Simulation summary

r²SCAN+rVV10 gives a CuSe2(010) [Pnnm]/LaCuO3(01-12) [R-3c] stack a work of separation W_sep of 1.25 J m-2, a shortest interfacial contact distance of 1.72 Å and a work function of CuSe2 minus that of LaCuO3 of -1.08 eV.
HSE06+SOC gives SrAuScSe3 (P21/m, #11) an undoped Seebeck coefficient α at 300 K (scattering rate ∝ DOS) of -358 μV/K, an undoped Seebeck coefficient α at 600 K (scattering rate ∝ DOS) of -166 μV/K and an undoped Seebeck coefficient α at 900 K (scattering rate ∝ DOS) of -128 μV/K.
r2SCAN meta-GGA predicts that HfNiGa (P-62m, #189) has a volume per atom of 15.2 Å3/atom.
WC gives Mo2AlN (P63/mmc, #194) (+1% biaxial strain in the (11-20) plane) an electronic density of states near the Fermi level (within about 0.2 eV) of 0.696 states/eV per atom.
r²SCAN+SOC predicts that CuAu-ordered Ga2AsP has an a-axis Seebeck coefficient αa (undoped, T = 900 K) of -194 μV/K and a Seebeck tensor component Scc at 900 K without doping of -244 μV/K.
r2SCAN meta-GGA gives CsCa(NO2)3 (R3, #146) a heat of formation of -1.10 eV atom⁻¹.
r2SCAN meta-GGA gives InGa2AlN2P2 (Pm, #6) a lowest ω_opt(Γ) (< 0 if imaginary) of 75.46 cm⁻¹.
r2SCAN meta-GGA predicts that Ag2Au4Zn5 (P2/m, #10) has an imaginary part of the interband dielectric function at 0.5 eV of 109, an imaginary part of the interband dielectric function at 0.75 eV of 82, an imaginary part of the interband dielectric function at 1 eV of 51, an imaginary part of the interband dielectric function at 1.25 eV of 33, an imaginary part of the interband dielectric function at 1.5 eV of 29 and an imaginary part of the interband dielectric function at 2 eV of 15.
r2SCAN meta-GGA gives NaCa2Cl5 (Cmcm) a bulk modulus of 23 GPa.
r²SCAN+rVV10 predicts that La3SnO (Pm-3m, #221) has a density of 7.17 g/cm^3, an energy relative to competing phases of -13 meV atom⁻¹, an E_coh of 5.52 eV atom⁻¹ and an electronic density of states at the Fermi level N(EF) of 0.89 per eV per atom.
r2SCAN meta-GGA gives the (101) Nb6O surface (P42/mnm, #136) a surface energy per unit area of 2.23 J m-2.
r2SCAN meta-GGA predicts that TaNb3Ni2 (Amm2, #38) has a volume per atom of 15.4 Å3/atom.
DFT (PBEsol) gives ScIn2 (P6/mmm, #191) a volume per atom of 22.2 Å3/atom.
r2SCAN meta-GGA gives Ba2Pd2SiGe5 (Amm2, #38) a volume per atom of 21.4 Å3/atom.
r2SCAN meta-GGA gives VMnCoGe (F-43m, #216) a largest local spin moment inside an integration sphere of 1.63 Bohr magnetons.
r2SCAN meta-GGA gives CaLa2RhO6 (P21/c, #14) an electron effective mass at 18° from the normal to the bc plane of 14 m_e, an electron effective mass in a direction tilted 18 degrees from the c axis of 22 m_e and an electron mass parallel to the b-axis of 23 m_e.
r²SCAN+U gives Ra2NiNpO6 (Fm-3m, #225) a distance to the convex hull of 0.0 meV atom⁻¹ and a density of 9.38 g/cm^3.
HSE06+SOC gives electrons in the conduction band of LiBeSb (P63mc, #186) a largest ratio of power factor to scattering time at 300 K of 20 ×10¹⁰ W/(m K² s), a largest ratio of power factor to scattering time at 600 K of 76 ×10¹⁰ W/(m K² s) and a largest ratio of power factor to scattering time at 900 K of 150 ×10¹⁰ W/(m K² s).
r2SCAN meta-GGA gives La3MgAg (Cmcm, #63) an electric field gradient Vzz at Mg of -0.28 ×10²¹ V/m², an electric field gradient asymmetry η at the magnesium nucleus of 0.11, an absolute value of the nuclear quadrupole coupling constant of magnesium of 1.34 MHz and a highest zero-field quadrupole resonance frequency of the Mg nuclei of 0.401 MHz.
r²SCAN+rVV10 gives Fr2AgAsI6 (Fm-3m, #225) an electron effective mass of 0.19 m_e.
HSE06+SOC predicts that electrons in the conduction band of Cd2TeSe (P-4m2, #115) has a largest ratio of power factor to scattering time at 300 K of 1.2 ×10¹⁰ W/(m K² s), a largest ratio of power factor to scattering time at 600 K of 3.4 ×10¹⁰ W/(m K² s) and a largest ratio of power factor to scattering time at 900 K of 6.2 ×10¹⁰ W/(m K² s).
r²SCAN+rVV10 gives Pr6CoBr10 (P-1, #2) a minimum Pr–Co interatomic distance of 2.65 Å and a minimum Pr–Br interatomic distance of 2.90 Å.
r²SCAN with HSE06 band edges gives a manganese substitutional on aluminum in strontium thioaluminate (Fddd, #70) (site 32h at 0.08 0.3 0.25, in the growth that favours it most) (remark: further charges may be stable) an E_form at the VBM (q = -1) of 2.33 eV, an E_form at the VBM (q = -2) of 7.69 eV and an E_form at the VBM (q = -3) of 12.65 eV.
When La2S3 (Pnma) is measured, the density is 4.9 g/cm³ (α, pycnometry). When La2S3 (phase not stated) is measured, the cohesive energy is 6.04 eV per atom (heats of formation). r2SCAN meta-GGA predicts that lanthanum sulfide (Pnma, #62) has a density of 4.92 g/cm^3, an energy relative to competing phases of -63 meV atom⁻¹ and an E_coh of 5.85 eV atom⁻¹.
optPBE-vdW predicts that InRhCu10 (Cm) has a calculated band gap of 0.00 eV.
r2SCAN meta-GGA gives Mg2Ti3 (I4/mmm, #139) a density of 3.35 g/cm^3, an energy relative to competing phases of 46 meV atom⁻¹, an E_coh of 3.45 eV atom⁻¹ and an electronic density of states at the Fermi level N(EF) of 0.69 per eV per atom.
DFT (PBEsol) predicts that W3TeO12 (P1, #1) (temperature: 300) has a c-axis lattice thermal conductivity at 300 K (BTE, PBEsol) of 8.53 W m-1 K-1.
r2SCAN meta-GGA gives YAu3Al (P21/m, #11) a calculated band gap of 0.00 eV.
r2SCAN meta-GGA gives Au4InBi (F-43m, #216) an ωp of 4.71 eV, a √⟨v_F²⟩ of 7.52 ×10⁵ m/s and a ρλ of 17.6 ×10⁻¹⁶ Ω m².
When BeTe (F-43m) is measured, the cohesive energy is 661 kJ/mol (heats of formation). diffusion Monte Carlo on cohesion (with LDA's fixed nodes) gives BeTe (F-43m) an atomisation energy per atom calculated with diffusion QMC of 3.41 eV atom⁻¹.
r2SCAN meta-GGA gives FeCoIrZn (F-43m, #216) an imaginary part of the interband dielectric function at 3 eV of 18 and an imaginary part of the interband dielectric function at 5 eV of 7.9.
r²SCAN shifted to the HSE06 gap gives Ba3Ca2(PO4)3F (P63/m) a direct-transition absorption onset at α = 1 × 10⁴ cm⁻¹ of 7.68 eV, a calculated E_onset − Eg of 0.74 eV, a direct-transition absorption onset at α = 10 × 10⁴ cm⁻¹ of 8.01 eV, an absorption coefficient at 589 nm from direct transitions of 0.00 per μm and an ideal solar cell efficiency η (thickness L = 0.5 μm, direct absorption) of 0.0 %.